[r2SCAN] CaSn4Te5 (space group No. 87): net magnetic moment = 0.00 μB/formula unit
[r2SCAN+rVV10] K3Pu2ZrS6 (space group No. 12): magnetic moment per formula unit = 11.00 μB
[LDA] Ta2CrGe3C6 (space group No. 156) (remark: another spin order may be lower): net moment = 1.76 μB/formula unit
[r2SCAN] NbAu (space group No. 67): magnetic moment = 0.00 μB per formula unit
[r2SCAN] TaBe (space group No. 63): total magnetic moment = 0.00 μB/formula unit
[r2SCAN] GdMnOsH6 (space group No. 216): total magnetic moment = 3.00 μB per formula unit
[r2SCAN] HfMnCo2Ir2Ga2 (space group No. 115): total magnetic moment = 5.18 μB per formula unit
[rev-vdW-DF2] K2GeAs2 (space group No. 72): net moment = 0.00 μB/formula unit
[r2SCAN] PtNiCu2 (space group No. 25) (remark: another spin order may be lower): magnetic moment per formula unit = 0.83 μB
[r2SCAN+rVV10] TaMn2Ga (space group No. 225): total magnetic moment per formula unit = 4.89 μB
[r2SCAN+U] AlCrWO6 (space group No. 163): total spin moment = 0.00 μB per formula unit
[r2SCANh] Pb8Ti15TcO39N (space group No. 6): net moment per formula unit = 0.00 μB
[r2SCAN] LiYPd2 (space group No. 225): total magnetic moment = 0.00 μB/formula unit
[r2SCAN] YbBO3 (space group No. 167) (remark: the magnetic order is undecided): magnetic moment = 1.0 μB per formula unit
[r2SCAN] SmO (space group No. 225) (remark: another spin order may be lower): total magnetic moment = 5.83 μB/formula unit
[HSE06] Ra2LaPaO6 (space group No. 12): magnetic moment = 0.00 μB per formula unit